Simulation summary

In₃S₄ (P3m1, #156) was studied in r2SCAN with the coupling to phonons, where its linear specific heat coefficient at the r2SCAN level equals 4.69 mJ/(mol K²).

Ti5VC5 (C2/m) was studied in r2SCAN with the coupling to phonons, where its linear specific heat coefficient at the r2SCAN level equals 13.12 mJ/(mol K²).

PrZn2 (Imma) was studied in r2SCAN with the coupling to phonons, where its linear specific heat coefficient at the r2SCAN level equals 10.79 mJ/(mol K²).

PbBa (Cmcm, #63) was studied in r2SCAN with the coupling to phonons, where its linear specific heat coefficient at the r2SCAN level equals 1.49 mJ/(mol K²).

Pt₂ScSi (Cmcm, #63) was studied in r2SCAN with the coupling to phonons, where its linear specific heat coefficient at the r2SCAN level equals 3.00 mJ/(mol K²).

Within r2SCAN with the coupling to phonons, V₂NbSi (P4₂/mmc, #131) is found to have a linear specific heat coefficient at the r2SCAN level of 22.39 mJ/(mol K²).